## α-KHF2 in I4/mcm
PBE0 results
conventional cell volume (Z = 4): 221.6 Å³

## InCuS2 in P3m1
LAK results
conventional cell volume: 80.96 Å³
number of formula units Z: 1

## cubic PtW2 in #225
LDA results
conventional cell volume (12 atoms): 213.9 Å³
volume per atom: 17.83 Å³

## trigonal Ag2IrSc3 in #164
r²SCAN results
conventional cell volume: 111.6 Å³
number of atoms in the cell: 6
volume per atom: 18.60 Å³

## tetragonal ZnSiSb2 in #123
PBE results
conventional cell volume (Z = 1): 89.98 Å³

## orthorhombic CuCo3 in #59
EAM (force field) results
conventional cell volume: 90.23 Å³
number of atoms in the cell: 8

## tetragonal MnBaAs in #129
r²SCAN+D3(BJ) results
remark: doubtful: it relaxed to a cell whose proportions differ from the given one's by over 8%
conventional cell volume: 178.7 Å³
number of atoms in the cell: 6
volume per atom: 29.79 Å³

## tetragonal Cu2KAs2 in #139
PBEsol results
conventional cell volume: 182.5 Å³
number of atoms in the cell: 10

## trigonal HgCd2Mg3S6 in #156
LDA results
conventional cell volume (12 atoms): 282.1 Å³
volume per atom: 23.51 Å³

## In2Sb4O8BrCl in I4/mmm
PBEsol results
conventional cell volume: 484.6 Å³
number of formula units Z: 2

## tetragonal Al5CuHf in #123
MS2 results
conventional cell volume: 114.7 Å³
number of formula units Z: 1

## TaMo in Cmmm
PBEsol results
conventional cell volume: 65.43 Å³
number of formula units Z: 2
volume per atom: 16.36 Å³

## Mn2TlSbTe in Cmcm
r²SCAN results
conventional cell volume (20 atoms): 569.6 Å³

## trigonal SnGa6In2 in #164
r²SCAN results
conventional cell volume (9 atoms): 193.5 Å³
volume per atom: 21.50 Å³

## tetragonal Pd5CuBa2O8 in #115
PBEsol results
conventional cell volume (16 atoms): 205.8 Å³

## Rb2KInF6 in Fm-3m
PBEsol results
conventional cell volume: 755.9 Å³
number of atoms in the cell: 40